N on O's site in HgCdO2 (C2/m) (in equilibrium with the phases into which the crystal would decompose) was studied in r2SCAN with HSE06 band edges (remark: The perfect crystal gains by a distortion that a defect or a carrier set off in another calculation, so it is probably unstable at 0 K, and these numbers are for the undistorted form), where its charge-state 0 formation energy (EF at the VB maximum) equals 4.30 eV and its charge-state -1 formation energy (EF at the VB maximum) equals 5.92 eV.
Within r2SCAN+rVV10 with HSE06 band edges, the point defect S_Se in Cd3SeS2 (Fdd2, No. 43) (in the growth environment that most promotes this defect) is found to have a charge-state +2 formation energy (EF at the VB maximum) of 0.96 eV and a charge-state 0 formation energy (EF at the VB maximum) of -0.02 eV.
The point defect Mg_Sc in SrSc2F8 (C2/m, No. 12) (in the growth environment that most promotes this defect) was studied in r2SCAN with HSE06 band edges, where its charge-state 0 formation energy (EF at the VB maximum) equals 1.91 eV and its charge-state -1 formation energy (EF at the VB maximum) equals 3.38 eV.
Within r2SCAN with HSE06 band edges, the point defect Li_Ca in CaCuSb (P63/mmc, No. 194) (in the growth environment that most promotes this defect) is found to have a charge-state 0 formation energy (EF at the VB maximum) of -0.08 eV and a charge-state -1 formation energy (EF at the VB maximum) of -0.07 eV.
The point defect Vac_Ba in BaV8O21 (P-1, No. 2) (in the growth environment that most promotes this defect) was studied in r2SCAN with HSE06 band edges (remark: further charges may be stable), where its charge-state +2 formation energy (EF at the VB maximum) equals 1.34 eV, its charge-state +1 formation energy (EF at the VB maximum) equals 2.73 eV, its charge-state 0 formation energy (EF at the VB maximum) equals 4.13 eV and its charge-state -2 formation energy (EF at the VB maximum) equals 6.37 eV.
Interstitial Si in K2Ca6Si4O15 (P2/c) (in the growth that favours it most) was studied in r2SCAN with HSE06 band edges, where its charge-state +4 formation energy (EF at the VB maximum) equals -7.72 eV, its charge-state +3 formation energy (EF at the VB maximum) equals -5.29 eV, its charge-state +2 formation energy (EF at the VB maximum) equals -3.13 eV, its charge-state +1 formation energy (EF at the VB maximum) equals 1.89 eV, its charge-state 0 formation energy (EF at the VB maximum) equals 5.58 eV and its charge-state -1 formation energy (EF at the VB maximum) equals 10.44 eV.
The point defect Mn_Zn in kesterite-type Ag2ZnGeSe4 (in the growth environment that most promotes this defect) was studied in r2SCAN with HSE06 band edges (remark: further charges may be stable), where its charge-state -1 formation energy (EF at the VB maximum) equals 1.70 eV.
Within r2SCAN with HSE06 band edges, interstitial Li in CsNO2 (P3121) (in equilibrium with the phases into which the crystal would decompose) is found to have a charge-state +1 formation energy (EF at the VB maximum) of -1.28 eV and a charge-state 0 formation energy (EF at the VB maximum) of 1.58 eV.